First-principles data

CuAu-I ordered InGaAs2 [P-4m2], Zn on Ga's site next to Zn on Ga's site, an ordered alloy | DFT-HSE06 | association energy for Fermi energy at the valence band edge (positive means attraction) -0.29 eV | association energy for Fermi energy at mid-gap (positive means attraction) -0.29 eV | association energy for Fermi energy at the conduction band edge (positive means attraction) -0.29 eV | association energy for neutral defects (positive means attraction) -0.29 eV
zinc-blende Si₀.₅Ge₀.₅, carbon–hydrogen complex (C_{Si}–Hᵢ), ordered mixed crystal | DFT-HSE06 (remark: C_Si–H_i can rearrange into a lower defect; C_Si(0) can rearrange into a lower defect) | association energy for Fermi energy at mid-gap (positive means attraction) 1.12 eV | association energy for neutral defects (positive means attraction) 1.48 eV
hexagonal GaN, germanium–phosphorus complex (Ge_{Ga}–P_{N}) | DFT-HSE06 | association energy for Fermi energy at the valence band edge (positive means attraction) -0.02 eV | association energy for Fermi energy at mid-gap (positive means attraction) 0.14 eV | association energy for Fermi energy at the conduction band edge (positive means attraction) 0.14 eV | association energy for neutral defects (positive means attraction) 0.14 eV
diamond cubic Si [Fd-3m], Sn on Si's site next to interstitial H | DFT-HSE06 | association energy for (Sn_{Si}–Hᵢ)⁺¹ from Sn_{Si}⁰ + Hᵢ⁺¹ (positive means attraction) 0.01 eV | association energy for (Sn_{Si}–Hᵢ)⁻¹ from Sn_{Si}⁰ + Hᵢ⁻¹ (positive means attraction) 0.22 eV
m-ZrO₂, fluorine–nitrogen complex (F_{O}–N_{O}) | DFT-r2SCAN (remark: F_O–N_O(+6) may not be converged) | association energy for (F_{O}–N_{O})⁺⁶ from F_{O}⁺¹ + N_{O}⁺⁵ (positive means attraction) -0.54 eV
beta-Ga2O3 [C2/m], Be on Ga's site next to interstitial Ga | DFT-HSE06 (remark: Be_Ga–Ga_i(+2) has rearranged away from the named sites) | association energy for (Be_{Ga}–Gaᵢ)⁺² from Be_{Ga}⁻¹ + Gaᵢ⁺³ (positive means attraction) 3.07 eV
polar orthorhombic HfO₂ [Pca2₁, No. 29], vacancy–hydrogen complex (V_{O}–Hᵢ) | DFT-HSE06 (remark: the atom fills the vacancy) | association energy for Fermi energy at mid-gap (positive means attraction) 1.17 eV | association energy for neutral defects (positive means attraction) 2.91 eV
w-AlN, boron–sulfur complex (B_{Al}–S_{N}) | PBE0 | association energy for (B_{Al}–S_{N})⁺¹ from B_{Al}⁰ + S_{N}⁺¹ (positive means attraction) 1.10 eV
α-Al₂O₃ [R3̄c, No. 167], nitrogen–hydrogen complex (N_{O}–Hᵢ) | PBE0 | association energy for (N_{O}–Hᵢ)⁺² from N_{O}⁺¹ + Hᵢ⁺¹ (positive means attraction) -0.06 eV | association energy for (N_{O}–Hᵢ)⁺¹ from N_{O}⁰ + Hᵢ⁺¹ (positive means attraction) 0.39 eV | association energy for (N_{O}–Hᵢ)⁰ from N_{O}⁻¹ + Hᵢ⁺¹ (positive means attraction) 2.35 eV | association energy for (N_{O}–Hᵢ)⁻² from N_{O}⁻¹ + Hᵢ⁻¹ (positive means attraction) -0.42 eV
3C-SiC [F-43m], interstitial H next to interstitial H | DFT-HSE06 | association energy for (Hᵢ–Hᵢ)⁺² from Hᵢ⁺¹ + Hᵢ⁺¹ (positive means attraction) -0.33 eV | association energy for (Hᵢ–Hᵢ)⁰ from Hᵢ⁻¹ + Hᵢ⁺¹ (positive means attraction) 1.43 eV
α-Ge, silicon–fluorine complex (Si_{Ge}–Fᵢ) | DFT-HSE06 | association energy for Fermi energy at the valence band edge (positive means attraction) 0.39 eV | association energy for Fermi energy at mid-gap (positive means attraction) 0.32 eV | association energy for Fermi energy at the conduction band edge (positive means attraction) 0.32 eV | association energy for neutral defects (positive means attraction) 0.32 eV
2H-MoS₂ [P6₃/mmc, No. 194], phosphorus–titanium complex (P_{S}–Ti_{Mo}) | DFT-HSE06 (remark: P_S–Ti_Mo(-3) may not be converged) | association energy for (P_{S}–Ti_{Mo})⁻³ from P_{S}⁻¹ + Ti_{Mo}⁻² (positive means attraction) -1.33 eV
beta-Si₃N₄ [P6₃/m, No. 176], carbon–phosphorus complex (C_{N}–P_{Si}) | DFT-r2SCAN | association energy for (C_{N}–P_{Si})⁺² from C_{N}⁺¹ + P_{Si}⁺¹ (positive means attraction) -0.26 eV | association energy for (C_{N}–P_{Si})⁺¹ from C_{N}⁰ + P_{Si}⁺¹ (positive means attraction) 0.51 eV | association energy for (C_{N}–P_{Si})⁰ from C_{N}⁻¹ + P_{Si}⁺¹ (positive means attraction) 1.53 eV | association energy for (C_{N}–P_{Si})⁻² from C_{N}⁻¹ + P_{Si}⁻¹ (positive means attraction) -0.03 eV
2H-WSe₂ [P6₃/mmc, No. 194], oxygen–tantalum complex (O_{Se}–Ta_{W}) | DFT-HSE06 | association energy for Fermi energy at the valence band edge (positive means attraction) 0.40 eV | association energy for Fermi energy at mid-gap (positive means attraction) 0.25 eV | association energy for Fermi energy at the conduction band edge (positive means attraction) 0.25 eV | association energy for neutral defects (positive means attraction) 0.40 eV
alpha-quartz SiO2 [P3221], Ge on Si's site next to Ge on Si's site | DFT-HSE06 (remark: Ge_Si–Ge_Si(-2) has rearranged away from the named sites; some electrons of Ge_Si–Ge_Si(-2) may be the host's own; the host may rearrange around Ge_Si–Ge_Si(-2)) | association energy for Fermi energy at the conduction band edge (positive means attraction) 0.39 eV
InGaZnO₄ [P2/m, No. 10], nitrogen–zinc complex (N_{O}–Zn_{Ga}), ordered mixed crystal | DFT-HSE06 (remark: the host may rearrange around N_O–Zn_Ga(+2); the host may rearrange around N_O(+3); N_O(+3) may not be converged) | association energy for (N_{O}–Zn_{Ga})⁺² from N_{O}⁺³ + Zn_{Ga}⁻¹ (positive means attraction) 1.78 eV